{"compound": "Ge₃SiO₈", "space_group": "Cmmm, no. 65", "method": "r²SCAN", "magnetic moment [μB/formula unit]": 0.00}
{"compound": "LiNdCu2O4", "space_group": "P42/mmc", "method": "r²SCAN", "remark": "4f moments left out", "net magnetic moment [μB per formula unit]": 0.00}
{"compound": "CuCd₂GaTe₄", "space_group": "I-42m, no. 121", "method": "HSE06+D3", "total magnetic moment per formula unit [μ_B]": 0.00}
{"compound": "Cr₆(P₃O₁₀)(P₂O₇)₂", "space_group": "P2₁/m, no. 11", "method": "r²SCAN+U", "total spin moment [μB/formula unit]": 0.00}